Within r²SCAN, Ba2Pd4AgGe3 (space group P-4m2, #115) is found to have a shear modulus μ of 20.6 GPa, an elastic modulus (E) of 57.0 GPa, a Poisson's coefficient ν of 0.39, a crystal density of 7.96 g/cm³, an incompressibility K of 83.7 GPa and an A_U of 1.0. Within r²SCAN, cubic rubidium lead fluoride (remark: has imaginary modes; without LO-TO splitting) is found to have a top zone-centre optical mode of 183 cm⁻¹.